First-principles data

1. α-GeTe in R3m, temperature: 900, bands: hse06, carriers: electrons, doping: 19: strained cells' stresses (r2SCAN+rVV10) longitudinal modulus, as AMSET was given it 75 GPa
2. tin disulfide (SnS₂) in No. 227: strained cells' stresses (r2SCAN) longitudinal modulus, as AMSET was given it 84 GPa
3. Sr4SbI5 in C2/m: strained cells' stresses (r2SCAN+rVV10) longitudinal modulus, as AMSET was given it 31 GPa
4. Cd2 Cu1 Ga1 Te4 in No. 82, temperature: 300, bands: hse06, carriers: holes, doping: 19: strained cells' stresses (r2SCAN+rVV10) longitudinal modulus, as AMSET was given it 75 GPa
5. As1 Mg1 Na1 in No. 129, temperature: 900, bands: hse06, carriers: holes, doping: 19: strained cells' stresses (r2SCAN+rVV10) longitudinal modulus, as AMSET was given it 69 GPa
6. CaAl2Si2-type BaCd₂As₂: strained cells' stresses (r2SCAN+rVV10) longitudinal modulus, as AMSET was given it 93 GPa
7. Ce3 Pt3 Sb4 in No. 220, temperature: 600, carriers: electrons, doping: 19: strained cells' stresses (r2SCAN+rVV10) longitudinal modulus, as AMSET was given it 177 GPa
8. zincblende indium phosphide, temperature: 600, bands: hse06, carriers: holes, doping: 19: strained cells' stresses (r2SCAN) longitudinal modulus, as AMSET was given it 114 GPa
9. Ga12 K4 P10 Zn1 in No. 217, temperature: 900, bands: hse06, carriers: electrons, doping: 19: strained cells' stresses (r2SCAN) longitudinal modulus, as AMSET was given it 129 GPa
10. Cs4 Ga12 Hg1 P4 Sb6 in No. 121: strained cells' stresses (r2SCAN) longitudinal modulus, as AMSET was given it 100 GPa